{"formula": "arsenopyrite (iron sulfarsenide)", "xc": "r2SCAN", "elastic constant (C46) [GPa]": -23.6}
{"formula": "C16H14CdN4O2Se2", "sg": "P21/c", "xc": "r2SCAN+rVV10", "elastic constant (C11) [GPa]": 31.9, "elastic constant (C12) [GPa]": 7.2, "elastic constant (C13) [GPa]": 14.1, "elastic constant (C22) [GPa]": 11.7, "elastic constant (C23) [GPa]": 8.0, "elastic constant (C33) [GPa]": 15.1}
{"formula": "La2Rh3PtSi4", "sg": "P-4m2", "xc": "r2SCAN", "elastic constant (C11) [GPa]": 223, "elastic constant (C12) [GPa]": 106, "elastic constant (C13) [GPa]": 126, "elastic constant (C33) [GPa]": 219, "elastic constant (C44) [GPa]": 79.6, "elastic constant (C66) [GPa]": 31.4}
{"formula": "Sc6Ge2Se3S", "sg": "C2/m", "xc": "r2SCAN", "elastic constant (C11) [GPa]": 185, "elastic constant (C12) [GPa]": 33.8, "elastic constant (C13) [GPa]": 36.2, "elastic constant (C22) [GPa]": 158, "elastic constant (C23) [GPa]": 66.6, "elastic constant (C33) [GPa]": 153}
{"formula": "Ti5Pt6Zn", "sg": "Immm", "xc": "r2SCAN", "elastic constant (C44) [GPa]": 97.1, "elastic constant (C55) [GPa]": 139, "elastic constant (C66) [GPa]": 101}
{"formula": "ZnCoCr4O8", "sg": "F-43m", "xc": "r2SCAN+U", "elastic constant (C11) [GPa]": 276, "elastic constant (C12) [GPa]": 160, "elastic constant (C44) [GPa]": 93.8}
{"formula": "Nb6MnRu", "sg": "I4/mmm", "xc": "r2SCAN", "elastic constant (C11) [GPa]": 234, "elastic constant (C12) [GPa]": 157, "elastic constant (C13) [GPa]": 126, "elastic constant (C33) [GPa]": 288, "elastic constant (C44) [GPa]": 47.9, "elastic constant (C66) [GPa]": 60.5}
{"formula": "PuSi2", "sg": "P6/mmm", "xc": "r2SCAN", "elastic constant (C11) [GPa]": 194, "elastic constant (C12) [GPa]": 98.2, "elastic constant (C13) [GPa]": 46.3, "elastic constant (C33) [GPa]": 155, "elastic constant (C44) [GPa]": 90.3}
{"formula": "CuIn3As2Se2", "sg": "P-4m2", "xc": "r2SCAN+rVV10", "elastic constant (C11) [GPa]": 104, "elastic constant (C12) [GPa]": 31.2, "elastic constant (C13) [GPa]": 51.2, "elastic constant (C33) [GPa]": 80.1, "elastic constant (C44) [GPa]": 34.1, "elastic constant (C66) [GPa]": 15.8}
{"formula": "K2NaAlAs2", "sg": "Ibam", "xc": "r2SCAN+rVV10", "elastic constant (C44) [GPa]": 12.1, "elastic constant (C55) [GPa]": 26.2, "elastic constant (C66) [GPa]": 13.3}
{"formula": "PtCu", "sg": "P4/mmm", "xc": "r2SCAN", "elastic constant (C11) [GPa]": 320, "elastic constant (C12) [GPa]": 164, "elastic constant (C13) [GPa]": 188, "elastic constant (C33) [GPa]": 233, "elastic constant (C44) [GPa]": 92.6, "elastic constant (C66) [GPa]": 52.2}
{"formula": "AgGe2Te3", "sg": "Immm", "xc": "r2SCAN+rVV10", "elastic constant (C44) [GPa]": 19.7, "elastic constant (C55) [GPa]": 31.6, "elastic constant (C66) [GPa]": 23.6}
{"formula": "Ca3BiAs", "sg": "Pmmn", "xc": "r2SCAN+rVV10", "elastic constant (C44) [GPa]": 24.3, "elastic constant (C55) [GPa]": 35.4, "elastic constant (C66) [GPa]": 26.7}
{"formula": "CoTi2O5 (cobalt dititanate)", "sg": "Cmcm", "xc": "r2SCAN+U", "elastic constant (C44) [GPa]": 69.6, "elastic constant (C55) [GPa]": 69.3, "elastic constant (C66) [GPa]": 53.2}
{"formula": "Zr4NiIr", "sg": "I422", "xc": "r2SCAN", "elastic constant (C11) [GPa]": 183, "elastic constant (C12) [GPa]": 154, "elastic constant (C13) [GPa]": 91.1, "elastic constant (C33) [GPa]": 173, "elastic constant (C44) [GPa]": 25.3, "elastic constant (C66) [GPa]": 23.3}
{"formula": "AuScSnSeS2", "sg": "Cmcm", "xc": "r2SCAN", "elastic constant (C44) [GPa]": 9.0, "elastic constant (C55) [GPa]": 23.9, "elastic constant (C66) [GPa]": 31.3}